First-principles data

Na6S2O8ClF [Fm-3m], T = 300 K
functional: DFT-r2SCAN
force from third-order IFCs as % of that from second-order IFCs at classical thermal displacements: 15

BaAs2P [C2/m], T = 300 K
functional: r²SCAN+rVV10
force from third-order IFCs as % of that from second-order IFCs at classical thermal displacements: 18
percentage share of four-phonon interactions in the scattering of heat-conducting phonons: 6
percentage contribution of tunneling to thermal conductivity: 3

V2MnO5 [Cmcm], T = 600 K
functional: r²SCAN+U
force from third-order IFCs as % of that from second-order IFCs at classical thermal displacements: 22
percentage share of four-phonon interactions in the scattering of heat-conducting phonons: 12
percentage contribution of tunneling to thermal conductivity: 15

AuLi3S2 [Ibam], T = 300 K
functional: DFT-r2SCAN
force from third-order IFCs as % of that from second-order IFCs at classical thermal displacements: 26
percentage share of four-phonon interactions in the scattering of heat-conducting phonons: 11
percentage contribution of tunneling to thermal conductivity: 8

In2AlMoO6 [R3], at 600 K
functional: r²SCAN+U
force from third-order IFCs as % of that from second-order IFCs at classical thermal displacements: 20
percentage share of four-phonon interactions in the scattering of heat-conducting phonons: 6
percentage contribution of tunneling to thermal conductivity: 9

wurtzite BeSe [P63mc], at 300 K
functional: DFT-r2SCAN
force from third-order IFCs as % of that from second-order IFCs at classical thermal displacements: 16
percentage share of four-phonon interactions in the scattering of heat-conducting phonons: 7
percentage contribution of tunneling to thermal conductivity: 0.00

stannite CFTS, T = 300 K
functional: DFT-r2SCAN
force from third-order IFCs as % of that from second-order IFCs at classical thermal displacements: 22
percentage share of four-phonon interactions in the scattering of heat-conducting phonons: 17
percentage contribution of tunneling to thermal conductivity: 2

Ba2OTe [Cmcm], T = 300 K
functional: r²SCAN+rVV10
force from third-order IFCs as % of that from second-order IFCs at classical thermal displacements: 20
percentage share of four-phonon interactions in the scattering of heat-conducting phonons: 19
percentage contribution of tunneling to thermal conductivity: 9